Simulation summary

orthorhombic Ge2ON2(110)/orthorhombic Ta3N5(110); r2SCAN+rVV10 with HSE06 band edges; valence offset (film less substrate): -1.11 eV; conduction offset (film less substrate): 1.12 eV
CeUVO6 (P-31c); HSE; calculated least direct gap: 2.02 eV
Sc2AlGe2 (Immm, #71); r²SCAN; plasma frequency: 4.50 eV; rms Fermi velocity: 5.45 ×10⁵ m/s; resistivity times mean free path: 14.2 ×10⁻¹⁶ Ω m²; lowest plasma frequency: 3.24 eV; highest plasma frequency: 5.71 eV; resistivity times mean free path along best axis: 9.93 ×10⁻¹⁶ Ω m²
cubic SrTiO3(110) covered by orthorhombic CaTiO3(100), fit 3; r2SCAN+rVV10; work of separation: 2.75 J/m²; shortest distance across: 1.95 Å; interface dipole: -0.0195 eV
ordered AlSb0.25P0.75 (Amm2, #38); LDA (remark: doubtful: it includes the strain energy of another functional's geometry); formation energy: -0.42 eV/atom
CoPt5 (C2/m, #12); r²SCAN; magnetisation: 0.53 T; spin polarisation at Fermi level: -23 %
ordered TaW0.25Mo0.75 (Pmmm, #47); GGA-PBEsol; density of states within about 0.4 eV of the Fermi level: 0.745 states/eV per atom
Ba24CrSi7O40 (I-4m2, #119); r²SCAN; shear modulus: 40 GPa; Young's modulus: 104 GPa